Within DFT-PBEsol, Cs2PdC2 [P-3m1] is found to have a lowest optical phonon at the zone centre (negative if imaginary) of 26.11 cm⁻¹, a thermal expansion coefficient across the c axis at 300 K of 36.02 10⁻⁶/K, a thermal expansion coefficient along the c axis at 300 K of -8.938 10⁻⁶/K, a heat capacity at constant pressure at 300 K of 108.30 J/(mol K) and an entropy at 298.15 K of 201.75 J/(mol K).